Compound & Symmetry & Method & Result \\
\hline
MgYZn2Hg & I-4m2 & MACE-MPA-0 (machine-learned potential) & unit cell volume 210.2 Å³; number of atoms in the cell 10 \\
monoclinic FeCoRu$_2$As$_8$ & P2/m, No. 10 & r2SCAN meta-GGA & unit cell volume (Z = 1) 193.1 Å³ \\
orthorhombic silver selenide & Cmcm, No. 63 & DFT (PBEsol) & unit cell volume (Z = 4) 259.7 Å³ \\
trigonal BiGaTeO$_6$ & P312, No. 149 & r2SCAN meta-GGA & unit cell volume (Z = 1) 115.6 Å³; volume per atom 12.85 Å³ \\
tetragonal Ti$_3$Ru$_4$Al & I4/mmm, No. 139 & r2SCAN meta-GGA & unit cell volume 225.8 Å³; number of formula units Z 2 \\
monoclinic Zr$_2$TaCN & C2, No. 5 & DFT (PBEsol) & unit cell volume 274.6 Å³; number of formula units Z 4 \\
Mg3ZnAg2 & P4/mmm & MS-PBEl & unit cell volume 108.4 Å³; number of formula units Z 1 \\
monoclinic Ag$_9$CuIn$_2$Sn$_4$ & Cm, No. 8 & MACE-MPA-0 (machine-learned potential) & unit cell volume (Z = 2) 646.6 Å³ \\